Formula, Symmetry, Case, Functional, Remark, Result
BeCd₂ZnS₄, R3m, [112̄0] axis strained uniaxially by +1.2%, r2SCAN, -, static relative permittivity 10
In₄Al₃As₂Sb₅, R3m, -, PET-OMat-S (machine-learned potential), -, lowest q = 0 optical phonon frequency ν_opt (minus sign if imaginary) 22.26 cm-1
Ca3Ni6Sn5, Immm, -, r2SCAN, -, average Bader volume of Ca 13.7 Å³; average Bader volume of Ni 15.6 Å³; average Bader volume of Sn 25.4 Å³
"cubic GaSb (110)/tetragonal CdZnTe₂ (100) [zincblende (110)] interface, coincidence cell 3", -, -, r²SCAN+rVV10 with HSE06 band edges, this method missed its lab check, valence band offset of GaSb with respect to CdZnTe₂ 0.74 eV; conduction band offset of GaSb with respect to CdZnTe₂ -0.17 eV
Dion–Jacobson RbNdTa₂O₇, P4/mmm, -, r²SCAN shifted to the HSE06 gap, 4f levels left out, optical absorption edge at 1 μm⁻¹ (direct transitions only) 4.89 eV; computed optical absorption onset relative to E_g 1.21 eV; optical absorption edge at 10 μm⁻¹ (direct transitions only) 5.75 eV; α_direct at λ = 589 nm 0.00 per μm; theoretical maximum power conversion efficiency of a 0.5 μm thick solar cell from direct absorption 0.0 %
NaLu(CO₃)₂, C2/c, -, r²SCAN shifted to the HSE06 gap, -, long-wavelength refractive index 1.63; electronic dielectric constant 2.67; index of refraction at 589 nm 1.65; birefringence in the long-wavelength limit 0.178; birefringence at 589 nm 0.187; Abbe coefficient 61
MgGa₂SiN₄(101) surface, I4̄2m, "terminated by a half-occupied layer of Mg, with N beneath", r2SCAN, -, occupied surface-state energy relative to the VBM 0.82 eV; unoccupied surface-state position below the conduction band edge 0.89 eV; azimuthally averaged tensile surface stress 1.2 N/m
GeSi₇O₁₆, P3₁21, -, HSE06, -, computed E_gap 7.2 eV
InGaAlAs₃, P3m1, -, LDA, doubtful: the gap is so narrow that the bands may be crossed or inverted, computed E_gap 0.1 eV
zinc-blende BePo(110) surface, -, 6.2 Å thin film, HSE06, -, surface ionization energy 5.3 eV
InSbSe3, Cmc21, holes, HSE06 + spin-orbit coupling, -, Seebeck coefficient S at T = 300 K and doping concentration 1e+18 cm⁻³ 418 μV K⁻¹; Seebeck coefficient S at T = 300 K and doping concentration 1e+19 cm⁻³ 233 μV K⁻¹; Seebeck coefficient S at T = 300 K and doping concentration 1e+20 cm⁻³ 112 μV K⁻¹; Seebeck coefficient S at T = 300 K and doping concentration 1e+21 cm⁻³ 44 μV K⁻¹
Ba₄SrBi₃O₁₂, Im3̄m, -, r2SCAN, -, ΔH_f -2.1 eV/atom
RbAgPuS₃, P2₁/m, -, r²SCAN+rVV10, -, convex hull distance ΔE_hull 42 meV/atom; cohesive energy (E_coh) 4.20 eV/atom; crystallographic density D_x 5.55 g/cm^3; formation energy per atom including spin-orbit coupling -1.384 eV/atom
trigonal La₂O₃ (011̄1)/monoclinic TaON (100), -, -, r²SCAN+rVV10, -, ideal work of separation (W_sep) 1.85 J/m²; minimum interfacial distance 1.86 Å; potential step due to the interface dipole -2.09 eV
Gd₂Sc₂BI₅, C2/m, -, r²SCAN+rVV10, -, atomic volume 31 Å³/atom
Ta2NiSe4S2, C2/m, -, r²SCAN+rVV10, -, unscreened Drude plasma energy 2.18 eV; lowest principal unscreened plasma frequency 0.30 eV; position of the lowest plasmon resonance 9.26 eV; opaque-surface solar absorptance α_sol 64 %; T_lum (film thickness 10 nm) 42 %; hyperbolic spectral bandwidth Δ(ħω) 0.40 eV